Calculated properties

compound	space group	theory	result
Al4SnC2Se	P-6m2	r2SCAN	cell volume 112.1 Å³; number of atoms in the cell 8; volume per atom 14.01 Å³
HfPdGeSi	Pmn2_1	optPBE-vdW	cell volume (Z = 2) 142.8 Å³
In2SbGaAlAs5	Cm	PBEsol	cell volume (20 atoms) 527.5 Å³
HgCd3Zn4Te8	R3m	r2SCAN	cell volume (hexagonal axes, 48 atoms) 1529 Å³
PNO	P3_2	PET-OMat-S+D3(BJ) (machine-learned potential)	cell volume 100.4 Å³; number of atoms in the cell 9
GeSiO4	P21	PBE	cell volume (12 atoms) 185.6 Å³
GaAs	P6_3/mmc	PBE	cell volume 81.47 Å³; number of atoms in the cell 4; volume per atom 20.37 Å³
H-LaBO3	P21/m	PBE	cell volume 131.3 Å³; number of formula units Z 2
Mn2TaS6	C2/m	r²SCAN+rVV10	cell volume 700.9 Å³; number of atoms in the cell 36
LuAlSi	Cmcm	r2SCAN	cell volume (12 atoms) 220.1 Å³
CeRu4Sn6	I-42m	r2SCAN	cell volume (22 atoms) 463.9 Å³
HgPbZn2Te4	C2/m	PBEsol	cell volume 416.5 Å³; number of formula units Z 2; volume per atom 26.03 Å³
AlGe2TaO6	Fm-3m	PBEsol	cell volume 448.5 Å³; number of atoms in the cell 40
In4BNP4	R3m	r2SCAN	cell volume (hexagonal axes, 30 atoms) 622.3 Å³
CsAgCdS2	Cmme	r²SCAN+rVV10	cell volume 552.0 Å³; number of formula units Z 4; volume per atom 27.60 Å³
Cs2CuAsF6	P4/mmm	PBEsol	cell volume (10 atoms) 175.6 Å³
NaGdOs3Si3	P4/nmm	r2SCAN	cell volume 282.2 Å³; number of atoms in the cell 16; volume per atom 17.64 Å³
Pt3TaTeSe7	Pm	HSE06+D3(BJ)	cell volume (Z = 1) 248.9 Å³
Mg3Ir4Sn	Im-3m	r2SCAN	cell volume 242.7 Å³; number of atoms in the cell 16
V5MoN6	P-62m	BEEF-vdW	cell volume 107.1 Å³; number of atoms in the cell 12
MgGeN2	I-42d	r2SCAN	cell volume (16 atoms) 187.6 Å³; volume per atom 11.72 Å³
Ti3Zn2N	P4132	r2SCAN	cell volume 318.0 Å³; number of atoms in the cell 24
Ba2FeMoO6	P-6m2	r2SCAN	cell volume 282.0 Å³; number of formula units Z 2; volume per atom 14.10 Å³
Ta3W6Mo	P2_1/m	r2SCAN	cell volume 327.8 Å³; number of formula units Z 2